Simulation summary

When alpha-Sm (R3̄m) is calculated with revTPSS (remark: 4f moments left out), the spin moment of samarium is 0.00 μ_B. Experimentally, Sm (R-3m) has an ordered moment of 0.1 μB (rhombohedral, for Sm). We ran PBEsol on HSE06 bands + SOC on BeH₂ (I4̄2d) (-1.2% uniaxial strain along [100]) and found that its spherically averaged electron mobility μn (300 K) is 203.9 cm²/Vs, its electron mobility parallel to the applied stress at 300 K is 181.8 cm²/Vs, its mean transverse electron mobility (⊥ to the loading axis, 300 K) is 214.9 cm²/Vs, its μh (300 K, directional average) is 73.07 cm²/Vs, its hole mobility parallel to the applied stress at 300 K is 67.75 cm²/Vs and its mean hole mobility transverse to the applied stress at 300 K is 75.74 cm²/Vs. We ran HSE on Mn9Al2Si8O24(OH)8 (P-1) and found that its calculated bandgap is 4.33 eV. We ran r²SCAN+rVV10 on the Fd3̄m MgAl₂O₄(100)/P3₁21 Te(101̄0) interface and found that its minimum distance across the interface d_min is 2.70 Å. When Ta4NbIn (C2/m) is calculated with r²SCAN, the lightness in the CIE L*a*b* color space is 79, the a* is 1, the CIE 1976 b* coordinate is 2 and the chroma (C*ab) is 2. We ran HSE on MoSi (Cmcm) and found that its calculated bandgap is 0.00 eV. When Sc2ZrTiAu8 (I4/mmm) is calculated with HSE, the calculated bandgap is 0.00 eV. When HfCoNiIn (F4̄3m) is calculated with HSE, the calculated single-spin-channel band gap is 0.77 eV. We ran r²SCAN on La₃PO₃ (C2/m) and found that its E_above_hull is 50 meV per atom, its E_coh is 6.49 eV atom⁻¹ and its calculated density is 5.68 g/cm³. We ran r²SCAN on MgZrRhZn (F-43m) and found that its reflectivity (450 nm) is 55 %, its reflectivity (550 nm) is 49 %, its reflectivity (633 nm) is 44 % and its reflectivity (650 nm) is 43 %. We ran GGA-PBEsol on the LiZr₃TaN₆ (111) surface (C2) and found that its γ_surf is 1.43 J/m². We ran r²SCAN+rVV10 on the Pm3̄m PrCd(100)/P3̄m1 SrMg₂As₂(101̄1) interface, lattice match 3 and found that its minimum distance across the interface d_min is 3.05 Å and its interface dipole is 0.631 eV. We ran SevenNet-l3i5 (machine-learned potential) on La₃Pt₂CuIn₃ (P6̄2m) and found that its isotropic shear modulus μ (Hill approximation) is 18.58 GPa, its Hill Young's modulus EH is 51.63 GPa, its second-order elastic constant C11 is 104.0 GPa, its second-order elastic constant C12 is 66.43 GPa, its second-order elastic constant C13 is 68.13 GPa and its second-order elastic constant C33 is 89.56 GPa. We ran r²SCAN+rVV10 on the P3̄m1 Ag₂F(101̄0)/Fm3̄m Rb₂S(110) interface and found that its minimum distance across the interface d_min is 2.37 Å and its interface dipole is 2.03 eV. When La₂Ir₅B₂ (R3̄m) is calculated with r²SCAN, the intraband plasma frequency is 2.74 eV, the vF,rms is 4.00 ×10⁵ m/s, the ρλ is 28.5 ×10⁻¹⁶ Ω m², the smallest principal plasma frequency is 2.47 eV, the ωp,max is 3.20 eV and the product of bulk resistivity and mean free path (ρ0λ) along the optimal axis is 22.8 ×10⁻¹⁶ Ω m². We ran anisotropic Eliashberg theory in r²SCAN on Ti3GaO (Cmcm) and found that its superconducting transition temperature from anisotropic Eliashberg theory in r2SCAN, including any correction for spin-orbit coupling is 3.2 K.